Simulation summary

When Ti3BN in Cmcm is calculated with r2SCAN, the K_0 is 211 GPa.
When hexagonal ZrHfSbAs in P63mc is calculated with r2SCAN (remark: metallic, and in good metals electrons carry most of the heat), the bulk/shear modulus ratio is 1.82, the longitudinal sound velocity is 4.80 km s⁻¹, the transverse wave speed c_T is 2.70 km s⁻¹, the Debye velocity is 3.01 km s⁻¹, the Debye characteristic temperature is 320 K and the κ_min is 0.72 W/(m·K).
We ran r2SCAN+rVV10 on PbTe (100)/CaPtO3 (001) and found that its minimum distance across the interface d_min is 2.19 angstrom.
When hexagonal Zn2Rb2AsP in P-6m2 is calculated with r2SCAN+rVV10, the distance to the convex hull is 7 meV/atom, the cohesion energy is 2.49 eV atom⁻¹ and the theoretical density is 4.22 g/cm3.
When orthorhombic MgCaBaSe3 in Cmcm is calculated with r2SCAN + spin-orbit coupling, the r2SCAN+SOC band gap is 2.31 eV.
When monoclinic C3H7O5P in P21/c is calculated with r2SCAN+rVV10, the calculated min. direct gap is 5.70 eV.
When the Sc_As defect in tetragonal MgAs2 in I4122 is calculated with r2SCAN, against HSE06's band edges, the donor depth below E_c is 0.48 eV, the acceptor ionization energy is 1.25 eV and the deepest defect energy level (above the VBM or below the CBM, whichever is closer) is 0.48 eV.
When K3USe4 in P2/c is calculated with r2SCAN+rVV10 shifted to the HSE06 gap, the principal refractive index at 589 nm (5° from a) is 2.35, the b-axis refractive index at 589 nm is 2.52 and the index of refraction at 589 nm almost perpendicular to the ab-plane is 2.64.